Calculations on TiSb₃P (Pm) with SevenNet-0 (machine-learned potential) yield a volume of the conventional unit cell (5 atoms) of 117.9 Å³.
With DFT (r2SCAN), we obtain for kesterite-type CZGeS a volume of the conventional unit cell (Z = 2) of 296.8 Å³.
With DFT (r2SCAN), we obtain for Ba2MnNbO6 (Fm-3m) (remark: not the ground state) a volume of the conventional unit cell of 531.6 Å³ and a number of atoms in the cell of 40.
Calculations on PtCd₂Zn (Pmm2) with DFT (r2SCAN) yield a volume of the conventional unit cell of 69.11 Å³, a number of formula units Z of 1 and a volume per atom of 17.28 Å³.
With DFT (r2SCAN), we obtain for Al₄N₂PAs (R3m) a volume of the conventional unit cell (hexagonal axes) of 370.7 Å³ and a number of formula units Z of 3.
With MACE-MPA-0 (machine-learned potential), we obtain for NaAgHgO₂ (I4mm) a volume of the conventional unit cell of 164.7 Å³ and a number of atoms in the cell of 10.
With DFT (r2SCAN), we obtain for BaInAlSi (P-1) a volume of the conventional unit cell of 872.6 Å³, a number of atoms in the cell of 32 and a volume per atom of 27.27 Å³.
Calculations on CsRb₃Cd₄O₂Se₄ (P1) with hybrid DFT (HSE06) yield a volume of the conventional unit cell (14 atoms) of 399.1 Å³ and a volume per atom of 28.51 Å³.
Calculations on In₂Ga₂N₃As (Pm) with DFT (LDA) yield a volume of the conventional unit cell (Z = 1) of 124.1 Å³.
Calculations on VHfNbC₃ (P3̄m1) with PET-OMAD-S (machine-learned potential) yield a volume of the conventional unit cell of 127.3 Å³ and a number of formula units Z of 2.
Calculations on sodium lanthanum titanate (Pmn2₁) with hybrid DFT (HSE06) yield a volume of the conventional unit cell (20 atoms) of 228.8 Å³.
With Stillinger-Weber (force field), we obtain for 2H-zinc monoselenide a volume of the conventional unit cell of 91.10 Å³ and a number of atoms in the cell of 4.